DFT results

Q: What does DFT-HSE06 give for Ti5Si3(10-11)/Si(001) interface with As substituted for Si (2D concentration of 1.69×10¹⁴ atoms per cm²) (remark: another sort of site lies lower; the contact is strongly strained; an idealized interface; the same calculation in r2SCAN failed its lab check)?
A: The relative energy E_rel on an interior Si lattice site (main interface site taken as zero) is 1.17 eV, the energy difference ΔE (substitutional site in the 3rd Si atomic plane minus main interfacial site) is 0.75 eV, the energy of the Si-site substitutional defect in the fourth atomic layer on the Ti5Si3 side, relative to the primary interface site is 0.00 eV and the dopant energy on the Si sublattice deep inside Ti5Si3, relative to the primary interface site is -0.04 eV.

Q: What does MS0 give for RhPtW6 (P4/mmm) (uniaxially strained by +2% along [001])?
A: The average DOS within approximately ±0.2 eV of the Fermi level is 0.852 states/eV per atom.

Q: What does DFT-HSE06 give for AlYTe3 (Cmc21)?
A: The calculated band gap is 1.60 eV.

Task: estimate the rVV10 result for Sc2C (P-3m1).
Answer: average DOS within approximately ±0.2 eV of the Fermi level 0.900 states/eV per atom and ⟨v_F⟩ 1.967 10⁵ m/s

Q: What does r2SCAN+rVV10 give for Pm-3n V3Sb(100) on Fm-3m PbS(100)?
A: The shortest nearest-neighbor distance across the interface is 2.23 Å and the potential step due to the interface dipole is -0.67 eV.

Task: estimate the r2SCAN+rVV10 result for C14H12N4O3S (P21).
Answer: DOS effective mass m_d* of the conduction band 15 m0, N_c at room temperature 1.5e+21 per cm³, energy difference between the first and second conduction bands 0.00 eV, effective hole mass 6.3 m0, valence-band density-of-states effective mass 5.7 m0 and effective density of states in the valence band at room temperature 3.4e+20 per cm³

Q: What does TM give for Ta-site Pb in 2H-TaS2 (sublattice concentration 1/8) (remark: doubtful: the cells may differ in a second way, such as a distortion that only some of them made, so their differences needn't come from the stated change)?
A: The average DOS within approximately ±0.4 eV of the Fermi level is 0.584 states/eV per atom.

Task: estimate the DFT-r2SCAN result for AlMgON (Pca21).
Answer: phonon cutoff frequency 879 1/cm, highest Γ-point LO phonon wavenumber 879 1/cm, arithmetic mean of the phonon frequencies 466 1/cm, Debye temperature from the first moment of the phonon density of states 895 K, width of the widest forbidden frequency range between phonon bands 8 1/cm and zero-point energy 86.7 meV atom⁻¹

Task: estimate the r2SCAN+U result for CoCuP2O7 (P1).
Answer: stiffness coefficient c44 68.4 GPa, stiffness coefficient c55 52.0 GPa, stiffness coefficient c66 72.6 GPa, stiffness coefficient c14 -6.3 GPa, stiffness coefficient c15 30.8 GPa and stiffness coefficient c16 25.4 GPa

Task: estimate the r2SCAN+rVV10 result for the Mössbauer hyperfine parameters of 119Sn in SnTl2NaCl5 (Cmc21).
Answer: Sn isomer shift relative to CaSnO3 or SnO2 4.14 mm/s, QS(Sn) -0.56 mm/s, EFG tensor eigenvalue V_zz for Sn 6.65 ×10²¹ V/m² and η_Q(Sn) 0.27

Q: What does DFT-r2SCAN give for NiAs-type CrSe (P63/mmc)?
A: The phonon cutoff frequency is 245 1/cm, the arithmetic mean of the phonon frequencies is 143 1/cm, the Debye temperature from the first moment of the phonon density of states is 274 K, the width of the widest forbidden frequency range between phonon bands is 0 1/cm, the zero-point energy is 26.5 meV atom⁻¹ and the c_V(298 K) is 0.365 J g⁻¹ K⁻¹.

Task: estimate the DFT-r2SCAN result for Ga2Au2ZrCa (P-6m2).
Answer: colour parameter L* 75, redness (a*) 0.00, b* coordinate in CIELAB colour space -2 and C* value in CIELAB color space 2

Task: estimate the DFT-PBEsol result for Hf2Ta2Al3 (P6/mmm).
Answer: ΔE_f -0.21 eV atom⁻¹

Task: estimate the DFT-HSE06 result for a (101)-oriented CdBaSbF surface (P4/nmm) (Sb-terminated, with CdF beneath, from the bulk band edges).
Answer: surface ionization potential (IP) 4.40 eV

Q: What does DFT-r2SCAN give for a neutral Rh vacancy in Hf3Rh2NiInAl2 (Cm) (27-atom cell)?
A: The average DOS within approximately ±0.4 eV of the Fermi level is 0.483 states/eV per atom.

Task: estimate the PBEsol+D3(BJ) result for CBrN (Pmmn).
Answer: lowest zone-center optical phonon frequency (negative if imaginary) 52.77 1/cm

Task: estimate the DFT-r2SCAN result for Sc4Zr3O12 (P-1).
Answer: bulk modulus 193 GPa

Q: What does DFT-r2SCAN give for Ca6AgGa5 (Cmmm)?
A: The unscreened free-electron (Drude) plasma energy is 5.11 eV, the lowest of the three principal unscreened plasma energies is 4.87 eV, the lowest plasmon frequency is 11.30 eV, the LSPR quality factor −ε′/ε″ (λ = 633 nm) is 0.83, the solar absorptivity of the opaque material is 31 % and the VLT (10 nm film) is 40 %.

Task: estimate the DFT-r2SCAN result for Ti2Ge5C7 (R3m) (+2.4% biaxial strain in the (0001) plane).
Answer: lattice parameter along the a axis 3.338 Å, lattice constant c 55.58 Å, D_calc 5.042 g cm⁻³, ⟨d_NN⟩ 2.001 Å, minimum distance from C to its nearest neighbors 1.963 Å and longest center-to-vertex distance in the C coordination polyhedron 2.061 Å

Q: What does DFT-r2SCAN give for MnC6H2O4N2·2H2O (P-1)?
A: The largest atomic magnetic moment is 4.21 Bohr magnetons, the saturation magnetisation μ_0M_s is 0.00 T and the energy of the lowest non-ferromagnetic order relative to the ferromagnetic state is -1 meV per magnetic atom.

Q: What does r2SCAN+rVV10 give for ML MoS2 on a Tl(0001) electrode?
A: The unrelaxed separation energy per unit area is 0.498 J/m^2, the interlayer spacing at the contact is 3.063 Å, the work function Φ of the contact is 3.558 eV and the vacuum-level shift ΔE_vac upon sheet adsorption is 0.902 eV.

Q: What does DFT-r2SCAN give for a-SiO2/largely crystalline HfO2 with a layer of (Na,Ga)O_x, Na:Ga = 75:25 (remark: a learned potential made the glass)?
A: The threshold-voltage change (ΔV_TH) is -1.174 V, the added thickness is 1.665 Å and the excess energy per cation over the crystalline oxide is -0.954 eV.

Task: estimate the DFT-r2SCAN result for Al4AgSr2Ge3 (P-4m2).
Answer: partial DOS of Sr 4d states at E_F per eV and Sr atom 0.29, partial DOS of Ag 4d states at E_F per eV and Ag atom 0.040, partial DOS of Al 3p states at E_F per eV and Al atom 0.23, partial DOS of Ge 4s states at E_F per eV and Ge atom 0.073 and partial DOS of Ge 4p states at E_F per eV and Ge atom 0.12

Task: estimate the SevenNet-0 (machine-learned potential) result for Cu3Pt (Pm-3m) (biaxial ε_∥ = -1.2%, (001) plane) (remark: without LO-TO splitting).
Answer: highest phonon wavenumber at q = 0 (without LO–TO splitting) 222 1/cm